According to r2SCAN, TiWNi₆ [#187] has a modulus of rigidity (G) of 107 GPa, a modulus of elasticity of 281 GPa, a Poisson ratio (ν) of 0.31, a theoretical density of 10.5 g/cm³, a bulk modulus of 242 GPa and an A^U of 0.42.
At the r²SCAN+U level, Ba₄FeNbO₈ [#65] shows a modulus of rigidity (G) of 53 GPa and a modulus of elasticity of 136 GPa.